Calculated properties

crystal & symmetry & theory & result \\
\hline
V$_3$C$_2$ & Cmcm, orthorhombic & r²SCAN & 3d-projected local density of states at the Fermi level per eV per vanadium atom 0.68; 2p-projected local density of states at the Fermi level per eV per carbon atom 0.067 \\
Cu$_3$Au$_4$ & C2/m, monoclinic & r²SCAN & 3d-projected local density of states at the Fermi level per eV per copper atom 0.099; 5d-projected local density of states at the Fermi level per eV per gold atom 0.080 \\
Y$_2$RuRhZn & Imm2, orthorhombic & r²SCAN & 4d-projected local density of states at the Fermi level per eV per yttrium atom 0.44; 4d-projected local density of states at the Fermi level per eV per ruthenium atom 0.63; 4d-projected local density of states at the Fermi level per eV per rhodium atom 0.33; 3d-projected local density of states at the Fermi level per eV per zinc atom 0.017 \\
HfIr$_4$Sn$_6$ & I$\bar{4}$2m, tetragonal & r²SCAN & 5d-projected local density of states at the Fermi level per eV per hafnium atom 0.68; 5d-projected local density of states at the Fermi level per eV per iridium atom 0.29; 5s-projected local density of states at the Fermi level per eV per tin atom 0.035; 5p-projected local density of states at the Fermi level per eV per tin atom 0.22 \\
Ba$_2$Sr$_6$PdPt & Fm$\bar{3}$m, cubic & r²SCAN & 5d-projected local density of states at the Fermi level per eV per barium atom 0.85; 4d-projected local density of states at the Fermi level per eV per strontium atom 0.43; 4d-projected local density of states at the Fermi level per eV per palladium atom 0.049; 5d-projected local density of states at the Fermi level per eV per platinum atom 0.052 \\
Nb$_3$Mn$_8$Ir & P3m1, trigonal & r²SCAN & 4d-projected local density of states at the Fermi level per eV per niobium atom 0.83; 3d-projected local density of states at the Fermi level per eV per manganese atom 0.57; 5d-projected local density of states at the Fermi level per eV per iridium atom 0.58 \\
Sr3ZnRhO6 & R-3c & r²SCAN & 4d-projected local density of states at the Fermi level per eV per strontium atom 0.044; 3d-projected local density of states at the Fermi level per eV per zinc atom 0.032; 4d-projected local density of states at the Fermi level per eV per rhodium atom 2.44; 2p-projected local density of states at the Fermi level per eV per oxygen atom 0.31 \\
SrCaSn4 & F-43m & r²SCAN & 4d-projected local density of states at the Fermi level per eV per strontium atom 0.14; 3d-projected local density of states at the Fermi level per eV per calcium atom 0.12; 5s-projected local density of states at the Fermi level per eV per tin atom 0.075; 5p-projected local density of states at the Fermi level per eV per tin atom 0.22 \\
Eu$_3$Ga$_8$ & Immm, orthorhombic & r²SCAN & 5d-projected local density of states at the Fermi level per eV per europium atom 0.43; 4f-projected local density of states at the Fermi level per eV per europium atom 0.99; 4s-projected local density of states at the Fermi level per eV per gallium atom 0.025; 4p-projected local density of states at the Fermi level per eV per gallium atom 0.24 \\
W$_2$Mo$_3$ & I4/mmm, tetragonal & r²SCAN & 5d-projected local density of states at the Fermi level per eV per tungsten atom 0.41; 4d-projected local density of states at the Fermi level per eV per molybdenum atom 0.44 \\
Y$_2$IrCuC & P4/mmm, tetragonal & r²SCAN & 4d-projected local density of states at the Fermi level per eV per yttrium atom 0.35; 5d-projected local density of states at the Fermi level per eV per iridium atom 0.20; 3d-projected local density of states at the Fermi level per eV per copper atom 0.054; 2p-projected local density of states at the Fermi level per eV per carbon atom 0.067 \\
Ca2BiPdO6 & P21/c & r²SCAN & 3d-projected local density of states at the Fermi level per eV per calcium atom 0.023; 6s-projected local density of states at the Fermi level per eV per bismuth atom 0.27; 6p-projected local density of states at the Fermi level per eV per bismuth atom 0.024; 4d-projected local density of states at the Fermi level per eV per palladium atom 0.56; 2p-projected local density of states at the Fermi level per eV per oxygen atom 0.20 \\